Calculations on CaAg2Te2 in P-3m1 with AMSET without the carriers' screening of phonons (r²SCAN's bands fitted to HSE06's, with spin-orbit coupling) yield a POP share of the total hole scattering rate at 600 K (pure crystal) of 99 %, a p-type power factor anisotropy at 600 K (AMSET, best-axis peak over worst-axis value at the same doping) of 1.5, a maximum p-type power factor along the best axis at 600 K from AMSET of 12.8 μW/(cm K²), an electrical conductivity σ computed with AMSET for 10¹⁹ cm⁻³ hole doping at 600 K of 24 S/cm and a μp from AMSET at 600 K and 10¹⁹ holes/cm³ of 15 cm² V⁻¹ s⁻¹.